DFT results

Task: estimate the PBEsol result for gadolinium on the molybdenum site in β-molybdenum disilicide (1 out of 9).
Answer: substitution energy 2.16 eV

Q: What does MACE-MPA-0 (machine-learned potential) give for manganese on the chromium site in HfCrN (P4/nmm, #129) (1 out of 8)?
A: The substitution energy is 0.21 eV.